First-principles data

TbY7H16 (space group Fm-3m) / r2SCAN meta-GGA / unit cell volume 1128 Å³ / number of atoms in the cell 96 / volume per atom 11.75 Å³